Simulation summary

According to r²SCAN+rVV10 shifted to the HSE06 gap, Ba2GaSbS5 [Cmc21] has a refractive index in the long-wavelength limit of 2.54, an ion-clamped dielectric constant of 6.46, a n(589 nm) of 2.76, a birefringence Δn at long wavelengths of 0.174, a refractive-index anisotropy at 589 nm of 0.224 and an absorption threshold for vertical transitions at α = 1 μm⁻¹ of 2.45 eV. At the r²SCAN level, Rh<sub>4</sub>NiMn<sub>5</sub> [P4/mmm, No. 123] shows an average interband contribution to Im(ε) in the 800–2500 nm range of 31. At the r²SCAN level, Ga<sub>4</sub>CoTi<sub>5</sub> [P4/mmm, No. 123] shows a Ga 4p PDOS per atom integrated over occupied states of 2.4 and an occupied Ga 4p band centre relative to E<sub>F</sub> of -3.21 eV. According to HSE06 with spin–orbit coupling, Al0.3125Ga0.6875Sb/In0.25Al0.75As0.3125Sb0.6875 on GaSb(001) has a conduction band offset ΔE<sub>c</sub> (positive if lower in Al<sub>0.3125</sub>Ga<sub>0.6875</sub>Sb) of 0.100 eV, a valence band offset ΔE<sub>v</sub> (positive if lower in In<sub>0.25</sub>Al<sub>0.75</sub>As<sub>0.3125</sub>Sb<sub>0.6875</sub>) of 0.336 eV, a calculated band gap E<sub>g</sub> of Al<sub>0.3125</sub>Ga<sub>0.6875</sub>Sb of 0.984 eV and a calculated band gap E<sub>g</sub> of In<sub>0.25</sub>Al<sub>0.75</sub>As<sub>0.3125</sub>Sb<sub>0.6875</sub> of 1.419 eV.